First-principles data

Task: estimate the r2SCAN+D3(BJ)-ATM result for monoclinic MgYCuP₂ (Cm).
Answer: unit cell volume (Z = 2) 186.3 Å³

Q: What does PBEsol give for W3VN4 (Fmm2)?
A: The unit cell volume is 621.0 Å³ and the number of formula units Z is 8.

Task: estimate the PET-MAD-S 1.6 (machine-learned potential) result for orthorhombic CsLaZnTe₃ (Cmcm).
Answer: unit cell volume 947.1 Å³ and number of atoms in the cell 24

Task: estimate the PBE result for Pb8SeTe7 (C2/m).
Answer: unit cell volume 1111 Å³ and number of atoms in the cell 32

Task: estimate the WC result for PbFCl-type BaFI.
Answer: unit cell volume (6 atoms) 163.6 Å³

Q: What does r2SCAN give for tetragonal CuAlGe₂P₄ (I4̄)?
A: The unit cell volume is 310.7 Å³ and the number of formula units Z is 2.

Q: What does PBEsol give for orthorhombic CdTe₂ (Pnnm)?
A: The unit cell volume (6 atoms) is 186.2 Å³.

Q: What does LDA give for trigonal Ge₃SSeTe (P3m1)?
A: The unit cell volume (6 atoms) is 130.5 Å³ and the volume per atom is 21.75 Å³.

Task: estimate the optB86b-vdW result for 2-manganese tetraphosphide (P1̄).
Answer: unit cell volume 145.4 Å³, number of atoms in the cell 10 and volume per atom 14.54 Å³

Task: estimate the PBE result for RbNaTiF6 (F-43m).
Answer: unit cell volume 615.2 Å³ and number of atoms in the cell 36

Q: What does PET-OMat-S (machine-learned potential) give for tetragonal RhPdNi₂Si₂ (P4mm)?
A: The unit cell volume (6 atoms) is 75.40 Å³ and the volume per atom is 12.57 Å³.

Task: estimate the r2SCAN result for cubic BaSrHfTiO₆ (F4̄3m).
Answer: unit cell volume (40 atoms) 529.1 Å³